First-principles data

When orthorhombic CaRhSi2 (Cmcm) is calculated with GGA-PBEsol, the ρ is 4.64 g/cm^3 and the density of states at the Fermi energy is 0.44 per eV per atom.

We ran HSE06+D3 on orthorhombic LiTlS (Pnma) and found that its calculated E_gap is 1.8 eV.